Simulation summary

Compound  Symmetry  System  Theory  Remark  Result
Ba4SnSb  No. 107  -  DFT-r2SCAN  -  a* minus b* in the CIE L*a*b* colour space 7.1
SrAl2Ge2O8  No. 147  electron transport  r²SCAN+SOC  -  thermoelectric power (TEP) at 600 K with doping of 1e+18 per cubic centimetre -480 μV/K; thermoelectric power (TEP) at 600 K with doping of 1e+19 per cubic centimetre -285 μV/K; thermoelectric power (TEP) at 600 K with doping of 1e+20 per cubic centimetre -114 μV/K
Ca7AgCu6O12Cl4  Amm2  -  r²SCAN+rVV10  -  elongation of the equilibrium crystal shape 1.02; sphericity Ψ of the equilibrium particle shape 0.65; ΔEf (5 nm particle) -1.920 eV atom⁻¹
SnTa3S6  P63/mcm  (0001) surface, ending in half a plane of Sn over 3 S  DFT-r2SCAN  -  E_surf 0.17 J/m^2
YScPt2Sb2  Pm  -  DFT-HSE06  -  calculated VBM–CBM gap 0.86 eV
SrMgGaGe2  No. 119  -  DFT-r2SCAN  -  ΔEf -0.44 eV atom⁻¹
ordered NbMnRuAl0.75Ga0.25  No. 215  -  DFT-r2SCAN  -  magnetization M 0.25 μB/atom
Sb in place of Ge at the interface of NiGe(101) on Ge(111)  -  1.79×10¹⁴ per cm²  DFT-r2SCAN  an idealized interface; this method failed its lab check  electron Schottky barrier height 0.30 eV; ΦBp 0.06 eV
CaMgGeO4  No. 62  -  DFT-r2SCAN  -  mean force-constant self-term for Ca 147 N/m; mean force-constant self-term for Mg 152 N/m; mean force-constant self-term for Ge 605 N/m; mean force-constant self-term for O 233 N/m
C6H12N2PdS4  No. 2  -  PET-OMat-S+D3(BJ) (machine-learned potential)  doubtful: it relaxed to a cell whose proportions differ from the given one's by over 8%  mean atomic volume 11.1 Å3/atom
SrCaCu  No. 12  -  DFT-r2SCAN  -  single-crystal elastic constant C11 26.7 GPa; single-crystal elastic constant C12 17.9 GPa; single-crystal elastic constant C13 13.0 GPa; single-crystal elastic constant C22 36.4 GPa; single-crystal elastic constant C23 16.0 GPa; single-crystal elastic constant C33 41.5 GPa
chalcopyrite-type CuPN2  -  -  DFT-HSE06  -  calculated VBM–CBM gap 3.35 eV
C26H48Cl2P2Pd  P1  -  DFT-HSE06  -  calculated lowest direct bandgap 4.52 eV; bandgap calculated with spin–orbit coupling (SOC) 4.38 eV
VMo4  C2/m  (001) surface, 8.0 Å film  rMGGAC  -  density of states N(E) averaged over approximately EF ± 0.2 eV 0.739 states/eV per atom
AgZnInF6  No. 163  p-type transport  r²SCAN+SOC  The holes are so heavy that they may hop rather than move in bands, which the calculation assumes  thermoelectric power (TEP) at 600 K with doping of 1e+18 per cubic centimetre 848 μV/K; thermoelectric power (TEP) at 600 K with doping of 1e+19 per cubic centimetre 649 μV/K; thermoelectric power (TEP) at 600 K with doping of 1e+20 per cubic centimetre 451 μV/K; thermoelectric power (TEP) at 600 K with doping of 1e+21 per cubic centimetre 251 μV/K
Fe3GaAl2  No. 123  -3.6% biaxial strain parallel to (001), zero out-of-plane strain  PBEsol+SOC  -  magnetization M 0.32 μB/atom
TaV3O4(PO4)4  P4  -  r²SCAN+U  -  mean atomic volume 11.3 Å3/atom
Y4Te3Se2S2  C2/m  -  r²SCAN+SOC  -  undoped Seebeck coefficient at 900 K in the density-of-states scattering model -862 μV/K
Ba2CuIn3  No. 8  -  DFT-r2SCAN  -  first-neighbor distance r(Cu–In) 2.79 Å; first-neighbor distance r(Ba–In) 3.44 Å; first-neighbor distance r(Ba–Cu) 3.47 Å
KLi2VSe4  No. 121  -  PET-MAD-S 1.6+D3(BJ) (machine-learned potential)  -  ΔEf -1.14 eV atom⁻¹
theta-Al2O3  No. 12  N replacing O neighboring a vacant Al site  DFT-r2SCAN  N_O–v_Al(-4) may not be converged; N_O–v_Al can rearrange into a lower defect; v_Al(-3) may not be converged  binding energy of the complex ((N_{O}-Va_{Al})⁴⁻ formed from N_{O}⁻ + Va_{Al}³⁻, energy cost of separating the pair) -1.36 eV
Na2Ba4Tc2O11  No. 38  -  DFT-r2SCAN  -  ΔEf -2.38 eV atom⁻¹
C19H15NO2S  P-1  -  r²SCAN+rVV10 shifted to the HSE06 gap  -  long-wavelength limit of the optical refractive index n∞ 1.88; electronic contribution to the dielectric constant 3.54; real refractive index (589 nm) 1.98; long-wavelength refractive-index anisotropy 0.390; birefringence value (Δn) at λ = 589 nm 0.480; Abbe number 10
Mg4GaSn5  No. 123  -  HISS  -  calculated VBM–CBM gap 0.00 eV
AuInGe2O6  No. 146  -  SevenNet-0 (machine-learned potential)  -  lowest ω_opt(Γ) (< 0 if imaginary) 85.74 cm⁻¹
B6O  No. 166  external pressure of 4 GPa  DFT-PBEsol  -  lowest ω_opt(Γ) (< 0 if imaginary) 374.0 cm⁻¹; average κL at 300 K 257.2 W/mK; in-plane (⊥ c) lattice thermal conductivity at 300 K 282.2 W/mK; c-axis phonon thermal conductivity κph at T = 300 K 207.0 W/mK; direction-averaged lattice contribution to the thermal conductivity at 300 K with every element isotopically pure 295.5 W/mK
Cr6IrRh  Pm-3  -  DFT-PBEsol  -  calculated VBM–CBM gap 0.00 eV
Ag2Cr2VS6  No. 12  -  DFT-r2SCAN  -  valence band effective density of states Nv at 300 K 1.5e+20 cm⁻³; spacing between the uppermost valence band and the next one of like spin 0.00 eV; energy spacing ΔE between the α- and β-spin valence-band tops 0.02 eV
ScInZr2N4  Cmmm  -  optB88-vdW  -  density of states N(E) averaged over approximately EF ± 0.2 eV 0.252 states/eV per atom
GeTe  No. 62  -  HSE06+SOC  -  intrinsic electrical conductivity in the c direction divided by the relaxation time at 300 K 0.00023 ×10¹⁸ per Ω m s; intrinsic electrical conductivity in the c direction divided by the relaxation time at 600 K 0.059 ×10¹⁸ per Ω m s; intrinsic electrical conductivity in the c direction divided by the relaxation time at 900 K 0.46 ×10¹⁸ per Ω m s
quartz (SiO2)  No. 154  As replacing Si neighboring S replacing O  DFT-HSE06  -  E(+/0) - E_VBM 4.28 eV; E_CBM - E(+/0) 3.50 eV; E(0/-) - E_VBM 4.30 eV; E_CBM - E(0/-) 3.48 eV
ordered Mg0.25Cd0.5Zn0.25Te  No. 82  -  PET-MAD-S 1.6 (machine-learned potential)  -  bulk elastic modulus 40 GPa